Computed values

crystal; space group; method; unit cell volume [Å³]; number of atoms in the cell
CaIrO3F; Pca21; r²SCAN; 882.7; 72